First-principles data

* orthorhombic IrRhCr<sub>2</sub> (Pmm2, no. 25): r2SCAN + spin-orbit coupling MAE/V 5.41 MJ/m³, E<sub>MCA</sub> 0.91 meV per magnetic atom
* tetragonal MgAg<sub>2</sub>GeTe<sub>4</sub> (I-42m, no. 121), negative charge carriers (e⁻): r2SCAN + spin-orbit coupling (remark: The undoped crystal's own electrons and holes change the coefficient by 10 μV/K or more up to 10¹⁹ per cm³ at 600 K and up to 10²⁰ at 900 K, and the second set's often at heavier doping and lower temperature too. Those values hang on the gap, and on giving electrons and holes the same relaxation time. r2SCAN usually makes a gap too narrow. HSE06 gives these bands a gap of 0.60 eV) Seebeck coefficient α for a doping density of 1e+18/cm³ at 900 K -47 μV/K, Seebeck coefficient α for a doping density of 1e+19/cm³ at 900 K -131 μV/K, Seebeck coefficient α for a doping density of 1e+20/cm³ at 900 K -202 μV/K, Seebeck coefficient α for a doping density of 1e+21/cm³ at 900 K -87 μV/K
* LaMgPd2Ge2 (P-3m1): r²SCAN zz component of the Ge electric-field-gradient tensor in its principal axis system 3.17 ×10²¹ V/m², quadrupole asymmetry parameter for germanium 0.00, Ge NQCC (absolute value) 15.0 MHz, highest nuclear quadrupole resonance frequency of germanium 2.51 MHz
* RbMnSbTe3 (P21/m): r2SCAN+rVV10 energy above the convex hull 11 meV per atom, cohesive energy 3.05 eV atom⁻¹, theoretical density 4.92 g/cm^3, heat of formation with spin-orbit effects included -0.607 eV atom⁻¹
* monoclinic In<sub>2</sub>Co<sub>2</sub>Y<sub>2</sub>C (C2/m, no. 12): r²SCAN density of states at the Fermi energy 0.46 per eV per atom
* AgHf4S8 (F-43m): r²SCAN silver 4d density of states at the Fermi energy per eV per silver atom 0.016, hafnium 5d density of states at the Fermi energy per eV per hafnium atom 0.73, sulfur 3p density of states at the Fermi energy per eV per sulfur atom 0.059
* tetragonal Ni<sub>2</sub>PtZr<sub>2</sub> (P4/mbm, no. 127): r²SCAN theoretical electronic band gap 0.0 eV
* orthorhombic TiIn<sub>2</sub>O<sub>5</sub> (Pnma, no. 62), nitrogen-for-oxygen substitution (N<sub>O</sub>), multiplicity 4, Wyckoff letter c, fractional position 0.44, 0.25, 0.68: r2SCAN with HSE06 band edges unpaired electron count at charge +3 0.00, unpaired electron count at charge 0 1, unpaired electron count at charge -1 0.00
* hexagonal InS (P6<sub>3</sub>/mmc, no. 194), absolute temperature 600 K: r2SCAN+rVV10 κ<sub>L</sub> 4.7 W/m·K, monoisotopic lattice thermal conductivity 4.7 W/m·K, lattice thermal conductivity of a polycrystal with 100 nm grains 3.1 W/m·K, lattice component of thermal diffusivity 3.1 mm²/s, volumetric heat capacity at constant volume 1.53 MJ/(m³ K), C<sub>v</sub>-weighted anharmonic phonon linewidth as % of frequency 1.8
* molybdenite (MoS<sub>2</sub>) (P6<sub>3</sub>/mmc, no. 194), ruthenium interstitial (Ru<sub>i</sub>), in the growth regime where the defect forms most readily: r2SCAN+rVV10 with HSE06 band edges (remark: further charges may be stable) midgap formation energy 2.81 eV
* Mg2CrO4 (C2/c): r2SCAN+U shifted to the HSE06 gap 589 nm index of refraction with vibration direction nearly normal to (001) 1.96, refractive index for 589 nm light polarised at an angle of 5° to the a-axis 2.19, refractive index along the b axis at 589 nm 2.40
* α-Ga<sub>2</sub>O<sub>3</sub>: r2SCAN (on a learned potential's structures, which DFT didn't relax again where its forces were small, with any size correction from that potential's own relaxations) migration energy E<sub>m</sub> for 3D diffusion of H_i 0.835 eV